Simulation summary

According to r2SCAN+U, AgNi2F6 (P42/mnm) has a cell volume (18 atoms) of 219.1 Å³. At the PBEsol level, Li1 Pt1 Ti4 (P4/mmm, #123) shows a unit cell volume of 97.80 Å³ and a number of formula units Z of 1. At the r2SCAN+rVV10 level, Al1 In1 S2 Se1 (Cmc21, #36) shows a cell volume of 466.8 Å³ and a number of atoms in the cell of 20. At the r2SCAN+rVV10 level, LiGa4As3Te2 (I-4m2) shows a cell volume of 498.8 Å³, a number of atoms in the cell of 20 and a volume per atom of 24.94 Å³. According to PET-OMat-S (machine-learned potential), Ag1 Cl5 Na4 (Immm, #71) has a unit cell volume of 457.1 Å³, a number of atoms in the cell of 20 and a volume per atom of 22.86 Å³. According to LDA, K1 Li1 Se2 Zn1 (I-4m2, #119) has a unit cell volume (10 atoms) of 213.4 Å³. According to r²SCAN, AuGeN (P21/m) has a volume of the unit cell of 468.9 Å³ and a number of atoms in the cell of 30. At the PET-OMat-S (machine-learned potential) level, Si3CGe2 (P3m1) shows a volume of the unit cell of 106.4 Å³ and a number of formula units Z of 1.